First-principles data

r2SCAN+D3(BJ) predicts that scandium niobium fluoride (ScNbF8) (Amm2, no. 38) has a volume of the unit cell (20 atoms) of 233.9 Å³.

r²SCAN gives purple plague (AuAl2) (Fm-3m, no. 225) a volume of the unit cell of 217.2 Å³ and a number of formula units Z of 4.

HSE06+D3 predicts that GaGeSe (R-3m, no. 166) has a volume of the unit cell (hexagonal axes) of 441.5 Å³ and a number of atoms in the cell of 18.

r2SCAN+rVV10 predicts that K6BaBr8 (Fm-3m) has a volume of the unit cell (Z = 4) of 2272 Å³.

PBEsol gives the Ru-Ni-Al compound RuNiAl2 (Fm-3m, no. 225) a volume of the unit cell (Z = 4) of 199.1 Å³.

PBEsol gives chalcopyrite CuInTe2 a volume of the unit cell of 473.7 Å³ and a number of formula units Z of 4.

r²SCAN predicts that the Cr-Mn-Ni compound CrMn3Ni2 (Amm2, no. 38) has a volume of the unit cell of 126.3 Å³ and a number of formula units Z of 2.

r²SCAN gives HfW2CN2 (P3m1, no. 156) a volume of the unit cell of 64.74 Å³ and a number of atoms in the cell of 6.

r²SCAN gives magnesium boride (Mg3B2) (P63/mmc, no. 194) a volume of the unit cell of 145.0 Å³ and a number of formula units Z of 2.

r²SCAN gives the Pr-Hf-Pd compound PrHfPd6 (P4/mmm, no. 123) a volume of the unit cell (8 atoms) of 135.9 Å³.

PBEsol gives Ga3PSb2 (Imm2) a volume of the unit cell of 304.9 Å³, a number of formula units Z of 2 and a volume per atom of 25.41 Å³.

PET-OMat-S (machine-learned potential) predicts that copper iron tin sulfide (Cu2FeSnS4) (Fmm2, no. 42) has a volume of the unit cell (Z = 4) of 638.7 Å³.